{"formula": "fluorite-type yttrium dihydride", "xc": "PET-OMATPES (a learned potential that was trained on r2SCAN), at its own relaxed structure and not DFT's", "cell volume V [Å³]": 140.9, "number of formula units Z": 4}
{"formula": "WTa2Al9", "sg": "Fmmm, no. 69", "xc": "GGA-PBEsol", "cell volume V (Z = 4) [Å³]": 735.7, "volume per atom [Å³]": 15.33}
{"formula": "In2AsSb", "sg": "P-4m2, no. 115", "xc": "r2SCAN meta-GGA", "cell volume V [Å³]": 127.1, "number of formula units Z": 1}
{"formula": "Hf5Mn4Cu", "sg": "P4/mmm, no. 123", "xc": "N12", "cell volume V (10 atoms) [Å³]": 154.9}